r²SCAN+rVV10 run on RbBaNbS4 [P21/m] finished: electron mass (along b) = 0.76 m_e, electron mass (at 10° from c) = 1.8 m_e, electron mass (at 10° from the normal to the bc plane) = 3.5 m_e
r²SCAN+rVV10 run on Cs2ZnHfS4 [Fddd] finished: electron mass (along a) = 0.92 m_e, electron mass (along b) = 1.0 m_e, electron mass (along c) = 1.9 m_e
r²SCAN+rVV10 run on K3Na3SnBr8 [R-3m] finished: electron mass (in the ab plane) = 0.56 m_e, electron mass (along c) = 3.0 m_e
r2SCAN meta-GGA run on NaTl3Mo2O8 [P-3m1] finished: electron mass (in the ab plane) = 2.1 m_e, electron mass (along c) = 2.4 m_e
r2SCAN meta-GGA run on NaRuO(AsO4) [C2/c] finished: electron mass (at 2° from c) = 0.39 m_e, electron mass (at 2° from the normal to the bc plane) = 2.5 m_e, electron mass (along b) = 3.6 m_e
r2SCAN meta-GGA run on CsBa2Ni2H11 [I4/mmm] finished: electron mass (in the ab plane) = 0.85 m_e, electron mass (along c) = 0.17 m_e
r²SCAN+U run on orthorhombic TmCrO3 finished: electron mass (along a) = 1.3 m_e, electron mass (along c) = 1.4 m_e, electron mass (along b) = 1.5 m_e
r²SCAN+rVV10 run on GaSeS [P1] finished: electron mass (at 18° from [11−1]) = 0.19 m_e, electron mass (at 25° from the normal to the bc plane) = 0.64 m_e, electron mass (at 10° from [1−1−1]) = 0.81 m_e
r2SCAN meta-GGA run on Tl2AmP4O12 [I-4] finished: electron mass (in the ab plane) = 3.0 m_e, electron mass (along c) = 0.80 m_e
r2SCAN meta-GGA run on Ra4Cu2Sc2O9 [Fmmm] finished: electron mass (along c) = 3.5 m_e, electron mass (along b) = 8.7 m_e
r²SCAN+rVV10 run on K2AgAuS2 [C2/m] finished: electron mass (at 9° from the normal to the ab plane) = 0.33 m_e, electron mass (at 9° from a) = 0.42 m_e, electron mass (along b) = 0.98 m_e
r2SCAN meta-GGA run on Na2IrTeO6 [R3] finished: electron mass (in the ab plane) = 7.4 m_e
r²SCAN+rVV10 run on MgSb2S4 [C2/m] finished: electron mass (along b) = 0.20 m_e, electron mass (at 20° from c) = 0.48 m_e, electron mass (at 20° from the normal to the bc plane) = 0.93 m_e
r²SCAN+rVV10 run on NaCaAlCl6 [P312] finished: electron mass (in the ab plane) = 0.52 m_e, electron mass (along c) = 0.51 m_e
r2SCAN meta-GGA run on Na3BiSiO4(CO3) [P21/m] finished: electron mass (along a) = 0.53 m_e, electron mass (along b) = 2.0 m_e
r2SCAN meta-GGA run on Zr2O(PO4)2 [Cmce] finished: electron mass (along b) = 1.2 m_e, electron mass (along a) = 1.5 m_e
r²SCAN+U run on Ti3O5 [Cmc21] finished: electron mass (along a) = 1.0 m_e, electron mass (along c) = 6.4 m_e
r2SCAN meta-GGA run on BaPd2S3 [P41212] finished: electron mass (in the ab plane) = 1.3 m_e, electron mass (along c) = 0.51 m_e
r²SCAN+rVV10 run on Cs2KSn2Br7 [I4/mmm] finished: electron mass (in the ab plane) = 0.18 m_e, electron mass (along c) = 9.0 m_e
r2SCAN meta-GGA run on Ca2ZnSi2O7 [P-421m] finished: electron mass (in the ab plane) = 0.46 m_e, electron mass (along c) = 0.55 m_e
r2SCAN meta-GGA run on RaLu2F8 [C2/m] finished: electron mass (at 26° from the normal to the ab plane) = 0.52 m_e, electron mass (across that direction) = 0.54 m_e
r2SCAN meta-GGA run on BiRuF6 [R-3] finished: electron mass (in the ab plane) = 38 m_e
r²SCAN+U+rVV10 run on KHg2MnBr8 [P-1] finished: electron mass (at 9° from [110]) = 0.92 m_e, electron mass (at 8° from the normal to the ab plane) = 3.1 m_e, electron mass (at 4° from [1−10]) = 4.6 m_e
r2SCAN meta-GGA run on Na3CuO2 [Ibam] finished: electron mass (along a) = 0.71 m_e, electron mass (along b) = 0.83 m_e, electron mass (along c) = 0.84 m_e
r²SCAN+U run on TlCoCl3 [Pbca] finished: electron mass (along b) = 30 m_e, electron mass (along a) = 33 m_e
r²SCAN+rVV10 run on CsBi2CuS4 [Cmc21] finished: electron mass (along a) = 0.17 m_e, electron mass (along b) = 0.36 m_e, electron mass (along c) = 4.3 m_e
r2SCAN meta-GGA run on ordered Sr0.5Ca1.5Sn [Pmc21] finished: electron mass (along a) = 0.12 m_e, electron mass (along b) = 0.65 m_e, electron mass (along c) = 0.71 m_e
r²SCAN+U run on Co3Mn2Cr3O16 [Cm] finished: electron mass (along b) = 2.7 m_e, electron mass (at 3° from the normal to the ab plane) = 2.8 m_e, electron mass (at 3° from a) = 4.8 m_e
r²SCAN+rVV10 run on minyulite (KAl2(PO4)2(OH)·4H2O) finished: electron mass (along c) = 0.54 m_e, electron mass (along b) = 0.54 m_e, electron mass (along a) = 0.56 m_e
r²SCAN+rVV10 run on AgAuBr2Cl2 [C2/c] finished: electron mass (at 3° from a) = 0.64 m_e, electron mass (at 3° from the normal to the ab plane) = 0.89 m_e, electron mass (along b) = 4.0 m_e
r2SCAN meta-GGA run on CsRbSbF5 [Cmcm] finished: electron mass (along c) = 1.0 m_e, electron mass (along a) = 1.1 m_e, electron mass (along b) = 2.4 m_e
r2SCAN meta-GGA run on YbReN3 [C2/c] finished: electron mass (at 6° from [10−1]) = 1.0 m_e, electron mass (along b) = 2.0 m_e, electron mass (at 26° from [101]) = 2.4 m_e